First-principles data

Q: What does r2SCAN+rVV10 give for Tl$_3$Te$_4$Br (space group P4/mmm)?
A: The mean atomic volume is 34.8 Å³ per atom.

Q: What does r2SCAN+U give for Co$_2$SiO$_4$ (space group I$\bar{4}$2d)?
A: The theoretical lowest direct bandgap is 3.33 eV.